Simulation summary

| Compound | Symmetry | Functional | Result |
|---|---|---|---|
| Tm2Ni2O7 | Fd-3m | r²SCAN+U | unit cell volume (88 atoms) 913.4 Å³; volume per atom 10.38 Å³ |
| La2MgIn9 | P-3m1 | PET-OMAD-S (machine-learned potential) | volume of the conventional unit cell (12 atoms) 302.7 Å³ |
| NaPd2PtO6 | Cmmm | r2SCAN | unit cell volume (20 atoms) 226.8 Å³ |
| PbSnCl4 | R-3m | PBE | volume of the conventional unit cell (hexagonal axes, Z = 3) 516.9 Å³; volume per atom 28.71 Å³ |
| ordered RuGe0.25Si0.75 | R3 | r2SCAN | volume of the unit cell (hexagonal axes, 24 atoms) 320.2 Å³ |
| BaFCl | P4/nmm | PBE+D3 | volume of the conventional unit cell (Z = 2) 138.3 Å³; volume per atom 23.05 Å³ |
| NbZn2Al | P4/mmm | PET-MAD-S 1.6 (machine-learned potential) | conventional cell volume (4 atoms) 59.82 Å³; volume per atom 14.95 Å³ |
| wurtzite gallium antimonide | P63mc | PBEsol | unit cell volume 114.0 Å³; number of atoms in the cell 4 |
| MnNiAl2 | P4/mmm | PBEsol | conventional cell volume (4 atoms) 48.71 Å³ |
| Ti2SbTe2 | R-3m | rVV10 | cell volume V (hexagonal axes, 15 atoms) 390.1 Å³ |
| Fe2CoNi | Imm2 | EAM (force field) | unit cell volume 90.19 Å³; number of formula units Z 2 |
| Cd2SSe | R3m | PBEsol | unit cell volume (hexagonal axes) 317.7 Å³; number of formula units Z 3 |